Simulation summary

We ran r²SCAN on ScNiSi (space group Pnma) and found that its ΔE_f is -0.9 eV atom⁻¹.

We ran PBE on Li4GeS4 (space group Pnma) and found that its ΔE_f is -1.1 eV atom⁻¹.

When the magnesium manganese selenide Mg2MnSe3 (space group Imm2) is calculated with r²SCAN+rVV10, the ΔE_f is -1.3 eV atom⁻¹.

When Y2Ag6Al intermetallic (space group C2/m) is calculated with SG4, the ΔE_f is -0.2 eV atom⁻¹.